- CaCrF5 in C2/c: r2SCAN+U electron mass (along c) 0.81 m_e, electron mass (along b) 8.4 m_e
- Pb2TeO5 in C2/c: r2SCAN meta-GGA electron mass (along b) 0.41 m_e, electron mass (at 9° from the normal to the ab plane) 0.45 m_e, electron mass (at 9° from a) 0.75 m_e
- C$_3$H$_2$F$_3$N$_3$S in P2$_1$/c: r2SCAN+rVV10 electron mass (along b) 10 m_e, electron mass (at 16° from the normal to the ab plane) 16 m_e, electron mass (at 16° from a) 16 m_e
- Y$_2$ZnTiO$_6$ in P2$_1$/c: r2SCAN meta-GGA electron mass (along b) 1.2 m_e, electron mass (at 19° from c) 2.6 m_e, electron mass (at 19° from the normal to the bc plane) 4.4 m_e
- NiGeS in Pca2$_1$: r2SCAN meta-GGA electron mass (along c) 0.84 m_e, electron mass (along a) 0.95 m_e, electron mass (along b) 0.96 m_e
- CuAsO$_2$ in P-1: r2SCAN+rVV10 electron mass (at 8° from the normal to the ab plane) 0.62 m_e, electron mass (at 14° from [1−10]) 0.99 m_e, electron mass (at 18° from [110]) 2.7 m_e
- Na3Ce2NpTe6 in C2/m: r2SCAN+rVV10 electron mass (at 3° from the normal to the ab plane) 2.6 m_e, electron mass (along b) 3.1 m_e, electron mass (at 3° from a) 3.2 m_e
- KAg2IrCl6 in R-3: r2SCAN+rVV10 electron mass (in the ab plane) 6.8 m_e, electron mass (along c) 6.5 m_e